## half-Heusler YPdSb (space group F-43m)
r2SCAN with HSE06 band edges results
p-type Fermi-level pinning energy relative to the valence band maximum: -1.56 eV
n-type doping limit (E<sub>CBM</sub> − E<sub>F</sub>): -0.76 eV

## Sm<sub>3</sub>Au<sub>3</sub>Bi<sub>4</sub> (space group I-43d)
r2SCAN+rVV10 with HSE06 band edges results
p-type Fermi-level pinning energy relative to the valence band maximum: -0.40 eV
n-type doping limit (E<sub>CBM</sub> − E<sub>F</sub>): -0.25 eV

## Ba2Hf3O8 (space group C2/m)
r2SCAN with HSE06 band edges results
remark: only lower bounds
p-type Fermi-level pinning energy relative to the valence band maximum: 1.21 eV
n-type doping limit (E<sub>CBM</sub> − E<sub>F</sub>): 0.17 eV

## Cu<sub>2</sub>CdGeTeS<sub>3</sub> (space group Cm)
r2SCAN with HSE06 band edges results
p-type Fermi-level pinning energy relative to the valence band maximum: 0.13 eV
n-type doping limit (E<sub>CBM</sub> − E<sub>F</sub>): 0.45 eV

## BaMg(CO3)2 (space group R-3c)
r2SCAN with HSE06 band edges results
remark: only lower bounds
p-type Fermi-level pinning energy relative to the valence band maximum: 0.80 eV
n-type doping limit (E<sub>CBM</sub> − E<sub>F</sub>): 2.01 eV

## LaBiCu<sub>2</sub>O<sub>2</sub>S<sub>2</sub> (space group P4mm)
r2SCAN with HSE06 band edges results
remark: only lower bounds
p-type Fermi-level pinning energy relative to the valence band maximum: -0.14 eV
n-type doping limit (E<sub>CBM</sub> − E<sub>F</sub>): 0.38 eV